DFT results

Ni8CoFe (P4/m, No. 83) by DFT-PBEsol (remark: another spin order may be lower) → total spin moment 9.22 μB per formula unit
CaZnAl3 (I4mm) by DFT-r2SCAN → net magnetic moment 0.00 μB per formula unit
Ti4Se5S (C2/m, No. 12) by DFT-r2SCAN → total spin moment 0.00 μB per formula unit
CuPtRhMn (Pmmm, No. 47) by DFT-r2SCAN → net magnetic moment 0.00 μB/formula unit